First-principles data

Compound & Symmetry & System & Theory & Remark & Result \\
\hline
Cs$_{3}$Sb$_{2}$Br$_{9}$ & P-3m1, trigonal & - & r2SCAN+rVV10 & - & valence-band separation E$_{v1}$ − E$_{v2}$ 1.29 eV \\
amorphous W-doped In$_{2}$O$_{3}$ (20 cation % W) & - & - & r2SCAN+rVV10 & a learned potential made the glass & constant-volume specific heat (harmonic approximation, 500 K) 0.399 J/(g K); constant-volume specific heat (harmonic approximation, 600 K) 0.411 J/(g K) \\
a-BSiYO$_{x}$ (B:Si:Y = 55:24:21) & - & - & r2SCAN+rVV10 & a learned potential made the glass & v$_{L}$ 5.51 km s⁻¹; v$_{T}$ 3.00 km s⁻¹ \\
CaB12H12 & C2/c & self-trapped electron & DFT (r2SCAN) & no self-trapped carrier was found & energy gain upon self-trapping 0.00 eV \\
chalcopyrite ZnSnN$_{2}$ & I-42d, tetragonal & missing Sn atom & r2SCAN with HSE06 band edges & further charges may be stable & number of unpaired electrons in the +2 charge state 0.00; number of unpaired electrons in the +1 charge state 1 \\
ZrSi$_{2}$O$_{6}$ & C2/c, monoclinic & - & DFT (r2SCAN) & - & 44 component of the elastic stiffness tensor in Voigt notation 42.8 GPa; 55 component of the elastic stiffness tensor in Voigt notation 50.5 GPa; 66 component of the elastic stiffness tensor in Voigt notation 86.8 GPa; 15 component of the elastic stiffness tensor in Voigt notation 2.8 GPa; 25 component of the elastic stiffness tensor in Voigt notation -3.6 GPa; 35 component of the elastic stiffness tensor in Voigt notation -16.1 GPa \\
CuAuGa$_{2}$Te$_{4}$ & I-4, tetragonal & - & r2SCAN+rVV10 & - & 11 component of the elastic stiffness tensor in Voigt notation 78.3 GPa; 12 component of the elastic stiffness tensor in Voigt notation 47.1 GPa; 13 component of the elastic stiffness tensor in Voigt notation 47.3 GPa; 33 component of the elastic stiffness tensor in Voigt notation 76.6 GPa; 44 component of the elastic stiffness tensor in Voigt notation 32.5 GPa; 66 component of the elastic stiffness tensor in Voigt notation 33.6 GPa \\
NiAl$_{5}$ & P4/mmm, tetragonal & - & HISS & - & density of states within about 0.2 eV of the Fermi energy 0.281 states/eV per atom \\
CsAcNb2O7 & P4/mmm & - & r2SCAN shifted to the HSE06 gap & - & photon energy hν at the 1 per micron onset of direct absorption 4.34 eV; computed energy difference ΔE (absorption onset minus band gap) 1.22 eV; photon energy hν at the 10 per micron onset of direct absorption 5.09 eV; absorption coefficient at 589 nm from direct transitions 0.00 per μm; photovoltaic efficiency limit of a 0.5 μm film from direct optical transitions 0.4 % \\
Hg$_{2}$CdS$_{3}$ & Cc, monoclinic & - & r2SCAN + spin-orbit coupling & The undoped crystal's own electrons and holes change the coefficient by 10 μV/K or more up to 10¹⁹ per cm³ at 600 K and up to 10¹⁹ at 900 K, and the second set's often at heavier doping and lower temperature too. Those values, of which some even have their sign reversed, hang on the gap, and on giving electrons and holes the same relaxation time. r2SCAN usually makes a gap too narrow. HSE06 gives these bands a gap of 0.94 eV & smallest principal value of intrinsic σ/τ at 300 K 0.0025 ×10¹⁸ per Ω m s; smallest principal value of intrinsic σ/τ at 600 K 0.17 ×10¹⁸ per Ω m s; smallest principal value of intrinsic σ/τ at 900 K 0.80 ×10¹⁸ per Ω m s \\
WMoCo2P4 & P-6m2 & - & DFT (r2SCAN) & - & plasma frequency 4.22 eV; Fermi velocity v$_{F}$ (rms) 4.40 ×10⁵ m/s; ρ$_{0}$ × λ 12.7 ×10⁻¹⁶ Ω m²; lowest free-carrier plasma energy 4.13 eV; highest plasma frequency ω$_{p}$ in any direction 4.40 eV; ρλ product along the best axis 12.6 ×10⁻¹⁶ Ω m² \\
AgInTeSe & Cc, monoclinic & (110)-oriented surface, terminated by Te over In, from the bulk band edges & hybrid DFT (HSE06) & - & valence band maximum below the vacuum level 5.65 eV \\
RuPtBe2 & Fm-3m & - & r2SCAN+rVV10 & - & compression modulus 240 GPa \\
Ca$_{2}$Pd$_{5}$InGe$_{2}$ & P4/mbm, tetragonal & - & DFT (r2SCAN) & - & plasma frequency 3.80 eV; Fermi velocity v$_{F}$ (rms) 5.27 ×10⁵ m/s; ρ$_{0}$ × λ 20.2 ×10⁻¹⁶ Ω m²; lowest free-carrier plasma energy 2.98 eV; highest plasma frequency ω$_{p}$ in any direction 5.06 eV; ρλ product along the best axis 13.4 ×10⁻¹⁶ Ω m² \\
crystalline PtRu in contact with amorphous Al$_{2}$O$_{3}$ & - & - & DFT (r2SCAN) & a learned potential made the glass & Φ$_{m}$ of the separated electrode 5.331 eV; unrelaxed W$_{ad}$ 1.434 J/m^2 \\
Al2Te2O7 & C2/c & - & r2SCAN + spin-orbit coupling & - & valence-band spin splitting Δ$_{v}$ 0.00 meV; valence-band linear Rashba/Dresselhaus spin-splitting coefficient 0.00 eV Å; conduction-band spin splitting Δ$_{c}$ 0.00 meV; SOC-induced spin-splitting parameter α (conduction band) 0.00 eV Å \\
Eu3InO6 & Cmc21 & - & DFT (r2SCAN) & - & magnetisation μ$_{0M}$ 1.43 T \\
RhCu$_{2}$Mg$_{3}$ & P4/mmm, tetragonal & - & optB88-vdW & - & density of states within about 0.2 eV of the Fermi energy 0.335 states/eV per atom \\
LiTi$_{16}$Ta$_{5}$C$_{14}$O$_{9}$ & P1, triclinic & - & DFT (r2SCAN) & - & ρ 6.87 g/cm^3; E$_{compound}$ − E$_{competing}$ phases 27 meV atom⁻¹; E$_{coh}$ 7.21 eV/atom; density of states at the Fermi level 0.29 per eV per atom \\
WZ InP & - & Cd incorporated on the In sublattice & a hydrogen-like model (on r2SCAN's band mass) & a hydrogen-like estimate & acceptor energy level E$_{A}$ measured from the top of the valence band 0.06 eV; deepest defect transition level, from the nearer of the VBM and CBM 0.06 eV \\
ordered Sr$_{0.5}$Ca$_{0.5}$Au$_{2}$ & P6/mmm, hexagonal & (0001)-oriented surface, terminated by Sr over 2 Au & DFT (r2SCAN) & - & vacuum work function 2.68 eV \\
ordered Hg$_{0.5}$Cd$_{0.5}$Te & P-4m2, tetragonal & p-type transport & r2SCAN + spin-orbit coupling & The undoped crystal's own electrons and holes change the coefficient by 10 μV/K or more up to 10¹⁸ per cm³ at 300 K, up to 10¹⁹ at 600 K and up to 10¹⁹ at 900 K, and the second set's often at heavier doping and lower temperature too. Those values, of which some even have their sign reversed, hang on the gap, and on giving electrons and holes the same relaxation time. r2SCAN usually makes a gap too narrow. HSE06 gives these bands a gap of 0.45 eV & absolute Seebeck coefficient S(T = 600 K) at doping level N = 1e+18 cm⁻³ -58 μV K⁻¹; absolute Seebeck coefficient S(T = 600 K) at doping level N = 1e+19 cm⁻³ 220 μV K⁻¹; absolute Seebeck coefficient S(T = 600 K) at doping level N = 1e+20 cm⁻³ 164 μV K⁻¹; absolute Seebeck coefficient S(T = 600 K) at doping level N = 1e+21 cm⁻³ 58 μV K⁻¹ \\
Rb$_{2}$MnGeTe$_{4}$ & I-42m, tetragonal & - & r2SCAN+rVV10 & - & E above hull 0.0 meV atom⁻¹; E$_{coh}$ 3.14 eV/atom; ρ 4.92 g/cm^3; formation energy with SOC -0.735 eV/atom \\
Ba$_{2}$SrSn$_{2}$O$_{7}$ & I4/mmm, tetragonal & - & r2SCAN shifted to the HSE06 gap & - & real part of the refractive index at 589 nm with the electric field perpendicular to c 1.96; real part of the refractive index for E ∥ c at 589 nm 1.98 \\